Simulation summary

| Formula | Symmetry | Case | Method | Remark | Result |
|---|---|---|---|---|---|
| cubic zinc telluride | - | chlorine substituting for tellurium paired with chlorine substituting for tellurium | hybrid DFT (HSE06) | the host may rearrange around Cl_Te–Cl_Te(-2) | metastable transition level ε(-/2-) measured from the VBM 1.87 eV; metastable transition level ε(-/2-) measured down from the CBM 0.37 eV |
| zincblende cadmium telluride | F-43m | phosphorus substituting for tellurium paired with a vacancy on the cadmium sublattice | hybrid DFT (HSE06) | the host may rearrange around P_Te–v_Cd(0); the host may rearrange around P_Te–v_Cd(-1); P_Te–v_Cd can rearrange into a lower defect | metastable transition level ε(0/-) measured from the VBM 0.49 eV; metastable transition level ε(0/-) measured down from the CBM 1.02 eV |
| 2H-aluminum nitride | - | germanium substituting for aluminum paired with silicon substituting for aluminum | hybrid DFT (HSE06) | - | metastable transition level ε(2+/+) measured from the VBM 4.42 eV; metastable transition level ε(2+/+) measured down from the CBM 1.18 eV; metastable transition level ε(+/0) measured from the VBM 3.74 eV; metastable transition level ε(+/0) measured down from the CBM 1.85 eV; metastable transition level ε(0/-) measured from the VBM 5.42 eV; metastable transition level ε(0/-) measured down from the CBM 0.18 eV |
| C-type yttrium oxide | - | vacancy on the yttrium sublattice | PBE0 | - | metastable transition level ε(0/-) measured from the VBM 2.43 eV; metastable transition level ε(-/2-) measured from the VBM 2.13 eV; metastable transition level ε(2-/3-) measured from the VBM 1.96 eV |
| hexagonal lanthanum oxide | - | aluminum substituting for lanthanum paired with nitrogen substituting for oxygen | DFT (r2SCAN) | - | metastable transition level ε(4+/3+) measured from the VBM 1.53 eV; metastable transition level ε(3+/2+) measured from the VBM 0.63 eV; metastable transition level ε(2+/+) measured from the VBM 1.53 eV; metastable transition level ε(+/0) measured from the VBM 1.57 eV; metastable transition level ε(0/-) measured from the VBM 1.48 eV |
| baddeleyite-type hafnium oxide | - | tin substituting for hafnium paired with titanium substituting for hafnium | DFT (r2SCAN) | - | metastable transition level ε(-/2-) measured from the VBM 3.92 eV; metastable transition level ε(2-/3-) measured from the VBM 3.92 eV |
| zircon-type hafnium silicate | - | aluminum substituting for silicon paired with a hydrogen interstitial | DFT (r2SCAN) | - | metastable transition level ε(0/-) measured from the VBM 5.77 eV; metastable transition level ε(-/2-) measured from the VBM 3.00 eV |
| α-quartz germanium dioxide | P3121 | silicon substituting for germanium paired with a vacancy on the oxygen sublattice | hybrid DFT (HSE06) | - | metastable transition level ε(+/0) measured from the VBM 2.70 eV; metastable transition level ε(+/0) measured down from the CBM 2.77 eV |
| wurtzite gallium nitride | - | arsenic substituting for nitrogen paired with carbon substituting for gallium | DFT (r2SCAN) | As_N–C_Ga(+5) may not be converged; As_N–C_Ga can rearrange into a lower defect | metastable transition level ε(5+/4+) measured from the VBM -0.11 eV |